First-principles data

* icosahedral boron arsenide (B6As), selenium-on-arsenic substitution: r²SCAN with HSE06 band edges (remark: further charges may be stable) unpaired electrons (charge +1) 0.00, unpaired electrons (charge 0) 1
* orthorhombic Sr2ZrO4 (#55), iron-on-zirconium substitution: r²SCAN with HSE06 band edges (remark: further charges may be stable) unpaired electrons (charge +1) 3, unpaired electrons (charge 0) 4, unpaired electrons (charge -1) 5, unpaired electrons (charge -2) 4
* monoclinic MgCd2Te3 (#9), magnesium-site vacancy: r²SCAN+rVV10 with HSE06 band edges (remark: further charges may be stable) unpaired electrons (charge +2) 0.00, unpaired electrons (charge 0) 0.00, unpaired electrons (charge -1) 1, unpaired electrons (charge -2) 0.00
* monoclinic BaMo3O10 (#14), chlorine-on-oxygen substitution, site multiplicity 4, Wyckoff letter e, coordinates 0.43 0.64 0.92: r²SCAN with HSE06 band edges (remark: further charges may be stable) unpaired electrons (charge +1) 0.00, unpaired electrons (charge 0) 1
* rhombohedral ordered Ga0.5Al0.5Sb (#160), vanadium-on-gallium substitution: r²SCAN+rVV10 with HSE06 band edges unpaired electrons (charge 0) 2, unpaired electrons (charge -1) 3
* Cd3BeS4 (I-42m), Cd on S's site: r²SCAN with HSE06 band edges unpaired electrons (charge +2) 0.00, unpaired electrons (charge +1) 1, unpaired electrons (charge 0) 0.00
* 1T-SnS2, oxygen-on-sulfur substitution: r²SCAN+rVV10 with HSE06 band edges unpaired electrons (charge +1) 1, unpaired electrons (charge 0) 0.00
* triclinic Ba3Nb2O2(PO4)4 (#2), barium self-interstitial: r²SCAN with HSE06 band edges (remark: further charges may be stable) unpaired electrons (charge +2) 0.00, unpaired electrons (charge +1) 1
* monoclinic La2ZnPdO6 (#14), oxygen-site vacancy, site multiplicity 4, Wyckoff letter e, coordinates 0.34 0.21 0.05: r²SCAN with HSE06 band edges unpaired electrons (charge +2) 0.00, unpaired electrons (charge +1) 1, unpaired electrons (charge 0) 0.00
* Sr2GaTaO6 (I4/m), Mg on Ga's site: r²SCAN with HSE06 band edges unpaired electrons (charge +1) 0.00, unpaired electrons (charge 0) 1, unpaired electrons (charge -1) 0.00
* rhombohedral ordered In1.5Ga0.5O3 (#148), gallium-site vacancy, site at 0 0 0, multiplicity 3, Wyckoff letter a: r²SCAN with HSE06 band edges unpaired electrons (charge +2) 1, unpaired electrons (charge +1) 0.00, unpaired electrons (charge 0) 1, unpaired electrons (charge -2) 1, unpaired electrons (charge -3) 0.00
* delafossite CuInO2, vanadium-on-copper substitution: r²SCAN with HSE06 band edges (remark: further charges may be stable) unpaired electrons (charge +2) 2, unpaired electrons (charge +1) 3
* monoclinic GaAl2N3 (#9), oxygen-on-nitrogen substitution, site at 0.37 0.41 0.12, multiplicity 4, Wyckoff letter a: r²SCAN with HSE06 band edges (remark: further charges may be stable) unpaired electrons (charge +1) 0.00, unpaired electrons (charge 0) 1
* Ba2MgBiSb (Cmc21), Cr on Mg's site: r²SCAN+rVV10 with HSE06 band edges unpaired electrons (charge +1) 3, unpaired electrons (charge 0) 4, unpaired electrons (charge -1) 5
* orthorhombic Mg3MoN4 (#31), nitrogen-site vacancy, on the 4b lattice site at 0.23, 0.68, 0.6: r²SCAN with HSE06 band edges (remark: further charges may be stable) unpaired electrons (charge +2) 1, unpaired electrons (charge +1) 0.00, unpaired electrons (charge 0) 1, unpaired electrons (charge -1) 2
* Y2ZnO4 (C2/m), Li on Zn's site: r²SCAN with HSE06 band edges unpaired electrons (charge +1) 0.00, unpaired electrons (charge 0) 1, unpaired electrons (charge -1) 0.00
* C4H7ClN2Na2O4S (Imma), N vacancy: r²SCAN+rVV10 with HSE06 band edges unpaired electrons (charge +1) 0.00, unpaired electrons (charge 0) 1, unpaired electrons (charge -1) 0.00
* monoclinic PdP2 (#15), palladium-site vacancy: r²SCAN with HSE06 band edges (remark: further charges may be stable) unpaired electrons (charge 0) 0.00, unpaired electrons (charge -1) 1, unpaired electrons (charge -2) 0.00
* Sr2InNbO6 (P21/c), Sr vacancy: r²SCAN with HSE06 band edges unpaired electrons (charge +2) 2, unpaired electrons (charge +1) 1, unpaired electrons (charge 0) 0.00, unpaired electrons (charge -1) 1, unpaired electrons (charge -2) 0.00
* hexagonal SrAgP (#194), lanthanum-on-strontium substitution: r²SCAN with HSE06 band edges unpaired electrons (charge +1) 0.00, unpaired electrons (charge 0) 1
* layered perovskite Ca3Ti2O7, titanium self-interstitial: r²SCAN with HSE06 band edges (remark: further charges may be stable) unpaired electrons (charge +4) 0.00, unpaired electrons (charge +3) 1
* trigonal LiCaYBr6 (#163), lithium antisite on the calcium site: r²SCAN+rVV10 with HSE06 band edges (remark: further charges may be stable) unpaired electrons (charge 0) 1, unpaired electrons (charge -1) 0.00
* monoclinic Lu(SeO3)F (#11), hafnium-on-lutetium substitution: r²SCAN with HSE06 band edges unpaired electrons (charge +1) 0.00, unpaired electrons (charge 0) 1, unpaired electrons (charge -1) 0.00
* orthorhombic SrIn2S4 (#70), lanthanum-on-strontium substitution, site at 0.12 0.12 0.12, multiplicity 8, Wyckoff letter a: r²SCAN+rVV10 with HSE06 band edges (remark: further charges may be stable) unpaired electrons (charge +1) 0.00, unpaired electrons (charge 0) 1
* tetragonal ordered Mg0.75Cd0.125Zn0.125O (#123), vanadium-on-magnesium substitution, on the 1b lattice site at 0, 0, 0.5: r²SCAN with HSE06 band edges unpaired electrons (charge +2) 1, unpaired electrons (charge +1) 2, unpaired electrons (charge 0) 3
* orthorhombic perovskite YGaO3, zirconium-on-yttrium substitution: r²SCAN with HSE06 band edges (remark: further charges may be stable) unpaired electrons (charge +1) 0.00, unpaired electrons (charge 0) 1
* monoclinic MgP4 (#14), selenium-on-phosphorus substitution, site multiplicity 4, Wyckoff letter e, coordinates 0.25 0.21 0.75: r²SCAN with HSE06 band edges unpaired electrons (charge +1) 0.00, unpaired electrons (charge 0) 1
* tetragonal ordered MgSn0.5Si0.5P2 (#82), phosphorus-site vacancy: r²SCAN with HSE06 band edges unpaired electrons (charge +3) 0.00, unpaired electrons (charge +2) 1, unpaired electrons (charge +1) 0.00, unpaired electrons (charge 0) 1, unpaired electrons (charge -1) 0.00
* pyrite-type MgO2, carbon-on-oxygen substitution: r²SCAN with HSE06 band edges unpaired electrons (charge +2) 0.00, unpaired electrons (charge +1) 1, unpaired electrons (charge 0) 0.00, unpaired electrons (charge -1) 1, unpaired electrons (charge -2) 0.00
* stannite Cu2CdSnS4 (I-42m), Sb on Sn's site: r²SCAN with HSE06 band edges unpaired electrons (charge +1) 0.00, unpaired electrons (charge 0) 1
* BaNbSbO6 (P-31c), Si on Sb's site: r²SCAN with HSE06 band edges (remark: further charges may be stable) unpaired electrons (charge 0) 1, unpaired electrons (charge -1) 0.00
* orthorhombic BaGaF5 (#19), silicon-on-gallium substitution: r²SCAN with HSE06 band edges (remark: further charges may be stable) unpaired electrons (charge +1) 0.00, unpaired electrons (charge 0) 1